We ran DFT-r2SCAN on tetragonal O4PdZn2 [#91] and found that its rms vibrational amplitude of zinc along a single axis at T = 0 K is 0.041 angstrom, its rms vibrational amplitude of palladium along a single axis at T = 0 K is 0.029 angstrom and its rms vibrational amplitude of oxygen along a single axis at T = 0 K is 0.052 angstrom.
We ran DFT-r2SCAN on InGa7O12 [P-1] and found that its rms vibrational amplitude of indium along a single axis at T = 0 K is 0.033 angstrom, its rms vibrational amplitude of gallium along a single axis at T = 0 K is 0.036 angstrom and its rms vibrational amplitude of oxygen along a single axis at T = 0 K is 0.053 angstrom.
When orthorhombic AuRbTe [#51] is calculated with r²SCAN+rVV10, the rms vibrational amplitude of rubidium along a single axis at T = 0 K is 0.057 angstrom, the rms vibrational amplitude of gold along a single axis at T = 0 K is 0.042 angstrom and the rms vibrational amplitude of tellurium along a single axis at T = 0 K is 0.045 angstrom.
When orthorhombic LaSe3Y [#62] is calculated with r²SCAN+rVV10, the rms vibrational amplitude of lanthanum along a single axis at T = 0 K is 0.036 angstrom, the rms vibrational amplitude of yttrium along a single axis at T = 0 K is 0.041 angstrom and the rms vibrational amplitude of selenium along a single axis at T = 0 K is 0.042 angstrom.
We ran r²SCAN+rVV10 on tetragonal Cs2Cu2Se4Ti [#132] and found that its rms vibrational amplitude of cesium along a single axis at T = 0 K is 0.046 angstrom, its rms vibrational amplitude of copper along a single axis at T = 0 K is 0.052 angstrom, its rms vibrational amplitude of titanium along a single axis at T = 0 K is 0.042 angstrom and its rms vibrational amplitude of selenium along a single axis at T = 0 K is 0.044 angstrom.
When spinel Co3Se4 [Fd-3m] is calculated with DFT-r2SCAN, the rms vibrational amplitude of cobalt along a single axis at T = 0 K is 0.039 angstrom and the rms vibrational amplitude of selenium along a single axis at T = 0 K is 0.037 angstrom.
We ran DFT-r2SCAN on LaFe2P2 [I4/mmm] and found that its rms vibrational amplitude of lanthanum along a single axis at T = 0 K is 0.036 angstrom, its rms vibrational amplitude of iron along a single axis at T = 0 K is 0.042 angstrom and its rms vibrational amplitude of phosphorus along a single axis at T = 0 K is 0.049 angstrom.
We ran DFT-r2SCAN on tetragonal AgInMn2S4 [#121] and found that its rms vibrational amplitude of silver along a single axis at T = 0 K is 0.055 angstrom, its rms vibrational amplitude of manganese along a single axis at T = 0 K is 0.052 angstrom, its rms vibrational amplitude of indium along a single axis at T = 0 K is 0.043 angstrom and its rms vibrational amplitude of sulfur along a single axis at T = 0 K is 0.054 angstrom.
We ran DFT-r2SCAN on cubic Laves phase Al2La [#227] and found that its rms vibrational amplitude of lanthanum along a single axis at T = 0 K is 0.037 angstrom and its rms vibrational amplitude of aluminum along a single axis at T = 0 K is 0.056 angstrom.
When monoclinic AuInS [#14] is calculated with DFT-r2SCAN, the rms vibrational amplitude of gold along a single axis at T = 0 K is 0.036 angstrom, the rms vibrational amplitude of indium along a single axis at T = 0 K is 0.041 angstrom and the rms vibrational amplitude of sulfur along a single axis at T = 0 K is 0.051 angstrom.
When CsLiSeO4 [P31c] is calculated with DFT-r2SCAN, the rms vibrational amplitude of cesium along a single axis at T = 0 K is 0.048 angstrom, the rms vibrational amplitude of lithium along a single axis at T = 0 K is 0.085 angstrom, the rms vibrational amplitude of selenium along a single axis at T = 0 K is 0.041 angstrom and the rms vibrational amplitude of oxygen along a single axis at T = 0 K is 0.074 angstrom.
We ran r²SCAN+U on tetragonal MoO4Ta [#109] and found that its rms vibrational amplitude of tantalum along a single axis at T = 0 K is 0.028 angstrom, its rms vibrational amplitude of molybdenum along a single axis at T = 0 K is 0.031 angstrom and its rms vibrational amplitude of oxygen along a single axis at T = 0 K is 0.056 angstrom.
When orthorhombic Ba2CdS3 [#62] is calculated with r²SCAN+rVV10, the rms vibrational amplitude of barium along a single axis at T = 0 K is 0.040 angstrom, the rms vibrational amplitude of cadmium along a single axis at T = 0 K is 0.042 angstrom and the rms vibrational amplitude of sulfur along a single axis at T = 0 K is 0.055 angstrom.
We ran DFT-r2SCAN on orthorhombic Cs2LiO4V [#36] and found that its rms vibrational amplitude of cesium along a single axis at T = 0 K is 0.047 angstrom, its rms vibrational amplitude of lithium along a single axis at T = 0 K is 0.083 angstrom, its rms vibrational amplitude of vanadium along a single axis at T = 0 K is 0.043 angstrom and its rms vibrational amplitude of oxygen along a single axis at T = 0 K is 0.070 angstrom.
When rhombohedral BiCa2InO6 [#148] is calculated with DFT-r2SCAN, the rms vibrational amplitude of calcium along a single axis at T = 0 K is 0.052 angstrom, the rms vibrational amplitude of bismuth along a single axis at T = 0 K is 0.027 angstrom, the rms vibrational amplitude of indium along a single axis at T = 0 K is 0.032 angstrom and the rms vibrational amplitude of oxygen along a single axis at T = 0 K is 0.062 angstrom.